First-principles data

At the r²SCAN+U level, Na2CoGeO4 (space group Pc) shows a ΔE_hull of 0.0 meV per atom and a volumetric mass density of 3.75 g/cm3. According to r²SCAN+rVV10, K4SnSe4 (space group Pnma) has a ΔE_hull of 0.0 meV per atom, an energy of cohesion of 3.20 eV atom⁻¹, a volumetric mass density of 3.21 g/cm3 and a formation energy with SOC of -1.204 eV atom⁻¹. As measured, K4SnSe4 (orthorhombic) has a density of 3.13 g/cm³ (single crystal, calculated from X-ray cell). At the DFT-r2SCAN level, perovskite holmium scandium oxide (remark: 4f levels left out) shows a ΔE_hull of 21 meV per atom and a volumetric mass density of 7.08 g/cm3. At the DFT-r2SCAN level, wurtzite manganese monoselenide shows a ΔE_hull of 0.0 meV per atom, an energy of cohesion of 3.82 eV atom⁻¹ and a volumetric mass density of 4.44 g/cm3. In experiments on MnSe (Fm-3m), the cohesive energy is 680 kJ/mol (heats of formation). In experiments on MnSe (cubic, Fm-3m), the density is 5.45 g/cm³ (298 K). According to r²SCAN+rVV10, C9H14ClNO4 (space group P-1) has a ΔE_hull of 435 meV per atom, an energy of cohesion of 4.30 eV atom⁻¹ and a volumetric mass density of 1.54 g/cm3. According to r²SCAN+rVV10, CsKCuSb (space group Cmcm) has a ΔE_hull of 34 meV per atom, an energy of cohesion of 2.58 eV atom⁻¹, a volumetric mass density of 4.28 g/cm3 and a formation energy with SOC of -0.418 eV atom⁻¹. At the r²SCAN+rVV10 level, C9H6FeO8 (space group P-1) shows a ΔE_hull of 334 meV per atom, an energy of cohesion of 5.18 eV atom⁻¹ and a volumetric mass density of 1.83 g/cm3. At the r²SCAN+rVV10 level, Cu(BF4)2 (space group C2/m) shows a ΔE_hull of 38 meV per atom, an energy of cohesion of 4.85 eV atom⁻¹ and a volumetric mass density of 3.19 g/cm3.